DFT results

Ag2ZnSiTe4 [I-4], temperature: 300, mass of: Ag, mass: 197.0
functional: Boltzmann equation in PET-MAD, on a structure that the potential relaxed and DFT didn't, with Ag's mass set to 197
direction-averaged lattice thermal conductivity κ_lat at 300 K from the phonon BTE with a machine learning potential and one element's atomic mass altered: 1.15 W/mK
largest principal value of the MLIP-BTE lattice thermal conductivity tensor at 300 K after mass substitution on one element: 1.16 W/mK
smallest principal value of the MLIP-based BTE lattice thermal conductivity tensor at 300 K with the mass of one element artificially altered: 1.14 W/mK
lattice thermal conductivity anisotropy ratio κ_max/κ_min at 300 K (BTE, machine-learned potential, one element's mass changed): 1.02
average κ_L at 300 K without isotope scattering (MLIP, BTE, one element's mass altered): 1.17 W/mK
phonon ⟨Γ/ω⟩ at 300 K (MLIP, BTE, modified mass for one element): 3.32 %

GST124 [R-3m], temperature: 300, grain: 20, mass of: Ge, mass: 24.3
functional: Boltzmann equation in PET-MAD, on a structure that the potential relaxed and DFT didn't, with Ge's mass set to 24.3
direction-averaged lattice thermal conductivity κ_lat at 300 K from the phonon BTE with a machine learning potential and one element's atomic mass altered: 1.30 W/mK
largest principal value of the MLIP-BTE lattice thermal conductivity tensor at 300 K after mass substitution on one element: 1.73 W/mK
average κ_L at 300 K without isotope scattering (MLIP, BTE, one element's mass altered): 1.30 W/mK
phonon ⟨Γ/ω⟩ at 300 K (MLIP, BTE, modified mass for one element): 5.50 %
κ_C/(κ_P + κ_C) at T = 300 K (MLIP-based phonon BTE, mass substitution on one element): 19.55 %
four-phonon scattering fraction for heat-carrying phonons at 300 K (BTE, MLIP, one element's mass changed): 9.9 %

MgZnSiO4 [Imma], temperature: 300, grain: 20, mass of: Zn, mass: 24.3
functional: Boltzmann equation in PET-MAD, on a structure that the potential relaxed and DFT didn't, with Zn's mass set to 24.3
direction-averaged lattice thermal conductivity κ_lat at 300 K from the phonon BTE with a machine learning potential and one element's atomic mass altered: 18.35 W/mK
largest principal value of the MLIP-BTE lattice thermal conductivity tensor at 300 K after mass substitution on one element: 18.88 W/mK
smallest principal value of the MLIP-based BTE lattice thermal conductivity tensor at 300 K with the mass of one element artificially altered: 17.49 W/mK
lattice thermal conductivity anisotropy ratio κ_max/κ_min at 300 K (BTE, machine-learned potential, one element's mass changed): 1.08
average κ_L at 300 K without isotope scattering (MLIP, BTE, one element's mass altered): 18.67 W/mK
phonon ⟨Γ/ω⟩ at 300 K (MLIP, BTE, modified mass for one element): 1.42 %